DFT results

Compound, Space group, System, Functional, Result
Ce₂SbON, #131, temperature: 300, "Boltzmann equation in PET-OMat, on a structure that the potential relaxed and DFT didn't", "relative coherence contribution to the lattice thermal conductivity at 300 K (BTE, machine-learned potential) 2 %; four-phonon scattering fraction for heat-carrying phonons at 300 K (BTE, MLIP) 11 %; MLIP-BTE mean free path Λ_50 at 50% thermal conductivity accumulation at 300 K 18.5 nm"
K₃AuGe₄, #59, temperature: 300, "Boltzmann equation in PET-MAD, on a structure that the potential relaxed and DFT didn't", "relative coherence contribution to the lattice thermal conductivity at 300 K (BTE, machine-learned potential) 13 %; four-phonon scattering fraction for heat-carrying phonons at 300 K (BTE, MLIP) 17 %; MLIP-BTE mean free path Λ_50 at 50% thermal conductivity accumulation at 300 K 13.9 nm"
BaZn₂P₂, #139, temperature: 300, "Boltzmann equation in PET-MAD, on a structure that the potential relaxed and DFT didn't", "relative coherence contribution to the lattice thermal conductivity at 300 K (BTE, machine-learned potential) 3 %; four-phonon scattering fraction for heat-carrying phonons at 300 K (BTE, MLIP) 18 %; MLIP-BTE mean free path Λ_50 at 50% thermal conductivity accumulation at 300 K 21.5 nm"
Na₂InReO₆, #14, temperature: 300, "Boltzmann equation in PET-MAD, on a structure that the potential relaxed and DFT didn't", "relative coherence contribution to the lattice thermal conductivity at 300 K (BTE, machine-learned potential) 16 %; four-phonon scattering fraction for heat-carrying phonons at 300 K (BTE, MLIP) 10 %; MLIP-BTE mean free path Λ_50 at 50% thermal conductivity accumulation at 300 K 10.3 nm"
Rb₂LiTeI, #129, temperature: 300, "Boltzmann equation in PET-MAD, on a structure that the potential relaxed and DFT didn't", "relative coherence contribution to the lattice thermal conductivity at 300 K (BTE, machine-learned potential) 13 %; four-phonon scattering fraction for heat-carrying phonons at 300 K (BTE, MLIP) 18 %; MLIP-BTE mean free path Λ_50 at 50% thermal conductivity accumulation at 300 K 6.8 nm"
AlRhB₂O₆, #148, temperature: 300, "Boltzmann equation in PET-MAD, on a structure that the potential relaxed and DFT didn't", "relative coherence contribution to the lattice thermal conductivity at 300 K (BTE, machine-learned potential) 1 %; four-phonon scattering fraction for heat-carrying phonons at 300 K (BTE, MLIP) 2 %; MLIP-BTE mean free path Λ_50 at 50% thermal conductivity accumulation at 300 K 95.8 nm"
ZnTiO3, R3c, "temperature: 300, grain: 20", "Boltzmann equation in PET-MAD, on a structure that the potential relaxed and DFT didn't", "relative coherence contribution to the lattice thermal conductivity at 300 K (BTE, machine-learned potential) 12 %; four-phonon scattering fraction for heat-carrying phonons at 300 K (BTE, MLIP) 13 %; MLIP-BTE mean free path Λ_50 at 50% thermal conductivity accumulation at 300 K 26.0 nm; average lattice thermal conductivity at 300 K for a grain size of 20 nm (BTE, machine-learning potential) 2.88 W m-1 K-1"